1. cubic intermetallic Mg2LaAg [F-43m, #216]: r2SCAN meta-GGA unit cell volume 392.7 Å³, number of atoms in the cell 16, volume per atom 24.54 Å³
2. hexagonal niobium manganese germanide NbMnGe [P-62m, #189]: r2SCAN meta-GGA unit cell volume (9 atoms) 138.8 Å³, volume per atom 15.42 Å³